DFT-PBEsol predicts that Cd4SeS3 [Pm-3m] has a volume of the conventional unit cell of 162.1 Å³ and a number of atoms in the cell of 8. WC predicts that Ti₃Pt₃Ge₂Sn [I4̄m2, No. 119] has a conventional cell volume (Z = 2) of 325.3 Å³. DFT-r2SCAN gives YAlN₂ [I4̄2d, No. 122] a unit cell volume (16 atoms) of 204.0 Å³ and a volume per atom of 12.75 Å³. DFT (LDA) gives InSbSe₂Te [R3m, No. 160] a volume of the unit cell (hexagonal axes) of 402.5 Å³ and a number of atoms in the cell of 15.